First-principles data

Q: What does DFT-r2SCAN give for Ba3Sn2O7 [I4/mmm] (at 300 K)?
A: The κL is 5.3 W m-1 K-1, the phonon thermal conductivity of the isotopically pure crystal is 5.3 W m-1 K-1, the polycrystalline lattice thermal conductivity (100 nm grain size) is 3.5 W m-1 K-1, the lattice contribution to the thermal diffusivity is 2.3 mm²/s, the isochoric heat capacity per unit volume is 2.25 MJ/(m³ K) and the heat-capacity-weighted relative anharmonic linewidth (% of phonon frequency) is 2.3.

Q: What does DFT-r2SCAN give for trigonal PbAs₂O₆ [P-31m] (at 600 K)?
A: The κL along a is 5.3 W m-1 K-1, the phonon thermal conductivity along b is 5.3 W m-1 K-1 and the c-axis lattice thermal conductivity is 1.8 W m-1 K-1.

Task: estimate the DFT-r2SCAN result for monoclinic AgCuPtO₄ [C2/m] (at 300 K).
Answer: κL along a 4.5 W m-1 K-1, phonon thermal conductivity along b 8.7 W m-1 K-1 and c-axis lattice thermal conductivity 3.9 W m-1 K-1

Task: estimate the DFT-r2SCAN result for orthorhombic NbPd₂ [Immm] (at 600 K) (remark: metallic, and in good metals electrons carry most of the heat; by r2SCAN, their part is 59 W/(m K) at 300 K; the lattice part leaves out scattering by electrons, so may be too high).
Answer: κL 5.8 W m-1 K-1, phonon thermal conductivity of the isotopically pure crystal 5.9 W m-1 K-1, polycrystalline lattice thermal conductivity (100 nm grain size) 5.0 W m-1 K-1, lattice contribution to the thermal diffusivity 2.2 mm²/s, isochoric heat capacity per unit volume 2.63 MJ/(m³ K) and heat-capacity-weighted relative anharmonic linewidth (% of phonon frequency) 1.7

Task: estimate the DFT-r2SCAN result for CuZnPdO4 [Imma] (at 300 K).
Answer: κL 25 W m-1 K-1, phonon thermal conductivity of the isotopically pure crystal 26 W m-1 K-1, polycrystalline lattice thermal conductivity (100 nm grain size) 11 W m-1 K-1, lattice contribution to the thermal diffusivity 8.8 mm²/s, isochoric heat capacity per unit volume 2.90 MJ/(m³ K) and heat-capacity-weighted relative anharmonic linewidth (% of phonon frequency) 0.94

Task: estimate the r2SCAN+U result for rhombohedral CrWF₆ [R-3] (at 300 K).
Answer: κL 9.2 W m-1 K-1, phonon thermal conductivity of the isotopically pure crystal 9.2 W m-1 K-1, polycrystalline lattice thermal conductivity (100 nm grain size) 6.3 W m-1 K-1, lattice contribution to the thermal diffusivity 3.5 mm²/s, isochoric heat capacity per unit volume 2.62 MJ/(m³ K) and heat-capacity-weighted relative anharmonic linewidth (% of phonon frequency) 2.3

Q: What does DFT-r2SCAN give for rhombohedral Lu₆UO₁₂ [R-3] (at 600 K)?
A: The κL along a is 2.4 W m-1 K-1, the phonon thermal conductivity along b is 2.4 W m-1 K-1 and the c-axis lattice thermal conductivity is 3.2 W m-1 K-1.

Task: estimate the r2SCAN+U result for triclinic MgMn₂GaO₆ [P1] (at 300 K).
Answer: κL along a 11 W m-1 K-1, phonon thermal conductivity along b 11 W m-1 K-1 and c-axis lattice thermal conductivity 12 W m-1 K-1

Q: What does DFT-r2SCAN give for tetragonal ordered Zr₀.₅Ti₀.₅N [P4/mmm] (at 600 K) (remark: metallic, and in good metals electrons carry most of the heat; by r2SCAN, their part is 29 W/(m K) at 300 K; the lattice part leaves out scattering by electrons, so may be too high)?
A: The κL along a is 10 W m-1 K-1, the phonon thermal conductivity along b is 10 W m-1 K-1 and the c-axis lattice thermal conductivity is 9.6 W m-1 K-1.

Q: What does r2SCAN+U give for CaVF4 [C2/c] (at 300 K)?
A: The κL along a is 2.9 W m-1 K-1, the phonon thermal conductivity along b is 2.9 W m-1 K-1 and the c-axis lattice thermal conductivity is 3.0 W m-1 K-1.

Q: What does DFT-r2SCAN give for Gd3MnAlS7 [P63] (at 600 K)?
A: The κL is 0.99 W m-1 K-1, the phonon thermal conductivity of the isotopically pure crystal is 1.0 W m-1 K-1, the polycrystalline lattice thermal conductivity (100 nm grain size) is 0.83 W m-1 K-1, the lattice contribution to the thermal diffusivity is 0.52 mm²/s, the isochoric heat capacity per unit volume is 1.91 MJ/(m³ K) and the heat-capacity-weighted relative anharmonic linewidth (% of phonon frequency) is 5.3.

Q: What does r2SCAN+rVV10 give for orthorhombic Rb₂Th₂S₅ [Cmce] (at 300 K)?
A: The κL is 1.7 W m-1 K-1, the phonon thermal conductivity of the isotopically pure crystal is 1.7 W m-1 K-1, the polycrystalline lattice thermal conductivity (100 nm grain size) is 1.2 W m-1 K-1, the lattice contribution to the thermal diffusivity is 1.2 mm²/s, the isochoric heat capacity per unit volume is 1.42 MJ/(m³ K) and the heat-capacity-weighted relative anharmonic linewidth (% of phonon frequency) is 3.5.

Q: What does DFT-r2SCAN give for rhombohedral Mg₂ZnRuO₆ [R3] (at 600 K)?
A: The κL is 1.7 W m-1 K-1, the phonon thermal conductivity of the isotopically pure crystal is 1.7 W m-1 K-1, the polycrystalline lattice thermal conductivity (100 nm grain size) is 1.6 W m-1 K-1, the lattice contribution to the thermal diffusivity is 0.46 mm²/s, the isochoric heat capacity per unit volume is 3.71 MJ/(m³ K) and the heat-capacity-weighted relative anharmonic linewidth (% of phonon frequency) is 6.8.

Q: What does r2SCAN+U give for monoclinic RbCrV₂O₇ [P2/c] (at 300 K)?
A: The κL is 3.9 W m-1 K-1, the phonon thermal conductivity of the isotopically pure crystal is 3.9 W m-1 K-1, the polycrystalline lattice thermal conductivity (100 nm grain size) is 3.0 W m-1 K-1, the lattice contribution to the thermal diffusivity is 1.6 mm²/s, the isochoric heat capacity per unit volume is 2.42 MJ/(m³ K) and the heat-capacity-weighted relative anharmonic linewidth (% of phonon frequency) is 1.6.

Task: estimate the DFT-r2SCAN result for NaP [P212121] (at 300 K).
Answer: κL along a 1.4 W m-1 K-1, phonon thermal conductivity along b 0.88 W m-1 K-1 and c-axis lattice thermal conductivity 0.92 W m-1 K-1

Q: What does DFT-r2SCAN give for SrCaCoN2 [C2/m] (at 300 K)?
A: The κL is 6.7 W m-1 K-1, the phonon thermal conductivity of the isotopically pure crystal is 6.7 W m-1 K-1, the polycrystalline lattice thermal conductivity (100 nm grain size) is 4.5 W m-1 K-1, the lattice contribution to the thermal diffusivity is 3.3 mm²/s, the isochoric heat capacity per unit volume is 2.04 MJ/(m³ K) and the heat-capacity-weighted relative anharmonic linewidth (% of phonon frequency) is 2.1.

Task: estimate the DFT-r2SCAN result for triclinic Na₄SiO₄ [P-1] (at 600 K).
Answer: κL 1.8 W m-1 K-1, phonon thermal conductivity of the isotopically pure crystal 1.8 W m-1 K-1, polycrystalline lattice thermal conductivity (100 nm grain size) 1.7 W m-1 K-1, lattice contribution to the thermal diffusivity 0.59 mm²/s, isochoric heat capacity per unit volume 3.03 MJ/(m³ K) and heat-capacity-weighted relative anharmonic linewidth (% of phonon frequency) 7.2

Q: What does DFT-r2SCAN give for L12 TiRh₃ (at 600 K) (remark: metallic, and in good metals electrons carry most of the heat; by r2SCAN, their part is 61 W/(m K) at 300 K; the lattice part leaves out scattering by electrons, so may be too high)?
A: The κL is 8.1 W m-1 K-1, the phonon thermal conductivity of the isotopically pure crystal is 8.1 W m-1 K-1, the polycrystalline lattice thermal conductivity (100 nm grain size) is 6.7 W m-1 K-1, the lattice contribution to the thermal diffusivity is 2.8 mm²/s, the isochoric heat capacity per unit volume is 2.93 MJ/(m³ K) and the heat-capacity-weighted relative anharmonic linewidth (% of phonon frequency) is 1.3.

Task: estimate the r2SCAN+rVV10 result for monoclinic BaGeS₂ [P2₁/c] (at 300 K).
Answer: κL 0.95 W m-1 K-1, phonon thermal conductivity of the isotopically pure crystal 0.96 W m-1 K-1, polycrystalline lattice thermal conductivity (100 nm grain size) 0.84 W m-1 K-1, lattice contribution to the thermal diffusivity 0.65 mm²/s, isochoric heat capacity per unit volume 1.45 MJ/(m³ K) and heat-capacity-weighted relative anharmonic linewidth (% of phonon frequency) 3.3

Q: What does DFT-r2SCAN give for hexagonal ordered Ge₀.₅Si₀.₅ [P-6m2] (at 300 K)?
A: The κL along a is 92 W m-1 K-1, the phonon thermal conductivity along b is 92 W m-1 K-1 and the c-axis lattice thermal conductivity is 63 W m-1 K-1.

Task: estimate the DFT-r2SCAN result for monoclinic Na₄Li₅(BO₃)₃ [C2/c] (at 300 K).
Answer: κL 1.6 W m-1 K-1, phonon thermal conductivity of the isotopically pure crystal 1.6 W m-1 K-1, polycrystalline lattice thermal conductivity (100 nm grain size) 1.5 W m-1 K-1, lattice contribution to the thermal diffusivity 0.55 mm²/s and isochoric heat capacity per unit volume 2.83 MJ/(m³ K)

Q: What does r2SCAN+U give for alpha-VO(TeO₃) (at 600 K)?
A: The κL along a is 4.1 W m-1 K-1, the phonon thermal conductivity along b is 3.4 W m-1 K-1 and the c-axis lattice thermal conductivity is 4.0 W m-1 K-1.

Q: What does r2SCAN+rVV10 give for hexagonal MgSe [P6₃/m] (at 300 K)?
A: The κL along a is 2.8 W m-1 K-1, the phonon thermal conductivity along b is 2.8 W m-1 K-1 and the c-axis lattice thermal conductivity is 6.8 W m-1 K-1.

Q: What does DFT-r2SCAN give for orthorhombic NiGaS₂ [I2₁2₁2₁] (at 600 K)?
A: The κL is 1.8 W m-1 K-1, the phonon thermal conductivity of the isotopically pure crystal is 1.8 W m-1 K-1, the polycrystalline lattice thermal conductivity (100 nm grain size) is 1.4 W m-1 K-1, the lattice contribution to the thermal diffusivity is 0.82 mm²/s, the isochoric heat capacity per unit volume is 2.24 MJ/(m³ K) and the heat-capacity-weighted relative anharmonic linewidth (% of phonon frequency) is 4.3.

Task: estimate the DFT-r2SCAN result for laffittite (AgHgAsS₃) (at 300 K).
Answer: κL 0.36 W m-1 K-1, phonon thermal conductivity of the isotopically pure crystal 0.36 W m-1 K-1, polycrystalline lattice thermal conductivity (100 nm grain size) 0.32 W m-1 K-1, lattice contribution to the thermal diffusivity 0.21 mm²/s, isochoric heat capacity per unit volume 1.70 MJ/(m³ K) and heat-capacity-weighted relative anharmonic linewidth (% of phonon frequency) 7.9

Q: What does DFT-r2SCAN give for tetragonal Hf₂Ni₂InBi [I-42d] (at 300 K)?
A: The κL along a is 13 W m-1 K-1, the phonon thermal conductivity along b is 13 W m-1 K-1 and the c-axis lattice thermal conductivity is 12 W m-1 K-1.

Q: What does DFT-r2SCAN give for orthorhombic Ca₃GaAs₃ [Pnma] (at 600 K)?
A: The κL is 1.1 W m-1 K-1, the phonon thermal conductivity of the isotopically pure crystal is 1.1 W m-1 K-1, the polycrystalline lattice thermal conductivity (100 nm grain size) is 0.98 W m-1 K-1, the lattice contribution to the thermal diffusivity is 0.65 mm²/s, the isochoric heat capacity per unit volume is 1.67 MJ/(m³ K) and the heat-capacity-weighted relative anharmonic linewidth (% of phonon frequency) is 3.4.

Task: estimate the DFT-r2SCAN result for trigonal SrRhRuO₆ [P312] (at 300 K).
Answer: κL 5.6 W m-1 K-1, phonon thermal conductivity of the isotopically pure crystal 5.6 W m-1 K-1, polycrystalline lattice thermal conductivity (100 nm grain size) 4.3 W m-1 K-1, lattice contribution to the thermal diffusivity 2.4 mm²/s, isochoric heat capacity per unit volume 2.32 MJ/(m³ K) and heat-capacity-weighted relative anharmonic linewidth (% of phonon frequency) 1.8

Q: What does r2SCAN+rVV10 give for AgSe3I [Pmna] (at 300 K)?
A: The κL along a is 0.43 W m-1 K-1, the phonon thermal conductivity along b is 0.33 W m-1 K-1 and the c-axis lattice thermal conductivity is 0.61 W m-1 K-1.

Q: What does r2SCAN+U give for Ni2CrTi3(PO4)6 [R3] (at 600 K)?
A: The κL is 2.3 W m-1 K-1, the phonon thermal conductivity of the isotopically pure crystal is 2.3 W m-1 K-1, the polycrystalline lattice thermal conductivity (100 nm grain size) is 2.0 W m-1 K-1, the lattice contribution to the thermal diffusivity is 0.76 mm²/s, the isochoric heat capacity per unit volume is 2.99 MJ/(m³ K) and the heat-capacity-weighted relative anharmonic linewidth (% of phonon frequency) is 4.7.

Q: What does r2SCAN+U give for orthorhombic ZnV₃O₈ [Iba2] (at 600 K)?
A: The κL is 1.5 W m-1 K-1, the phonon thermal conductivity of the isotopically pure crystal is 1.5 W m-1 K-1, the polycrystalline lattice thermal conductivity (100 nm grain size) is 1.4 W m-1 K-1, the lattice contribution to the thermal diffusivity is 0.49 mm²/s, the isochoric heat capacity per unit volume is 3.04 MJ/(m³ K) and the heat-capacity-weighted relative anharmonic linewidth (% of phonon frequency) is 6.0.

Task: estimate the DFT-r2SCAN result for tetragonal ZnBe₃O₄ [I-42m] (at 300 K).
Answer: κL along a 39 W m-1 K-1, phonon thermal conductivity along b 39 W m-1 K-1 and c-axis lattice thermal conductivity 41 W m-1 K-1